DFT results

Within r2SCAN, orthorhombic zirconium tin nitride (Zr3SnN) (space group Cmcm, orthorhombic) is found to have a worst-axis ρ0λ of 42.5 ×10⁻¹⁶ Ω m². Within LDA, orthorhombic ruthenium carbide (RuC2) (space group Pmmn, orthorhombic) is found to have a density of states within about 0.4 eV of the Fermi energy of 0.505 states/eV per atom. Within PBEsol-1/2, hexagonal YAlO3 (space group P63/mmc) (on the r2SCAN structure) is found to have a calculated minimum vertical gap between the valence and conduction bands of 6.60 eV. hexagonal indium bismuth oxide (InBiO2) (space group P6_3/mmc, hexagonal) (-3.6% biaxial (11-20) strain at constant perpendicular cell length) was studied in PBEsol, where its density of states within about 0.2 eV of the Fermi energy equals 0.142 states/eV per atom, its elastic strain energy equals 43.44 meV atom⁻¹ and its average in-plane normal stress (+ tensile, − compressive) equals -12.65 GPa. monoclinic yttrium chromate(V) (space group P2_1/c, monoclinic) was studied in r²SCAN+U shifted to the HSE06 gap, where its calculated absorption threshold measured from the band-gap energy equals 0.08 eV, its E_onset (direct absorption, α = 10/μm) equals 2.57 eV, its 589 nm absorption coefficient due to k-conserving transitions equals 0.00 per μm and its ideal solar conversion efficiency of a 0.5 micron thick PV cell without phonon-assisted absorption equals 12.3 %. Within r2SCAN, triclinic KNpS2O8 (space group P-1, triclinic) is found to have a magnetic moment per atom of 0.33 μB per atom. Within r2SCAN, Pd4Au2Zn3 (space group C2/m) is found to have a Pd 4d contribution to N(EF) in states per eV per Pd atom of 0.24, an Au 5d contribution to N(EF) in states per eV per Au atom of 0.082 and a Zn 3d contribution to N(EF) in states per eV per Zn atom of 0.008. Within r2SCAN, monoclinic niobium selenide (Nb5Se8) (space group C2/m, monoclinic) is found to have a saturation magnetisation μ_0M_s of 0.056 T and an electron spin polarisation at εF of 46 %. monoclinic bismuth scandium sulfide (BiSc3S6) (space group P2_1/m, monoclinic) was studied in HSE06+SOC, where its relaxation-time-normalized electrical conductivity of the undoped crystal at 900 K equals 2.6e-05 ×10¹⁸ per Ω m s. monoclinic bismuth gallium oxide (Bi3GaO6) (space group P2_1/c, monoclinic) was studied in r2SCAN, where its splitting of the top two valence bands equals 0.00 eV. tetragonal Ba-Ag-Sn compound BaAgSn (space group P4/nmm, tetragonal) was studied in PET-OMat-S (machine-learned potential), where its lowest zone-centre optic mode frequency (negative when imaginary) equals 31.98 cm^-1. La2Ti2O5Se2 (space group C2/m) was studied in r2SCAN, where its energy above the convex hull equals 42 meV atom⁻¹, its crystal binding energy relative to isolated atoms equals 6.41 eV atom⁻¹ and its ρ equals 5.36 g/cm^3.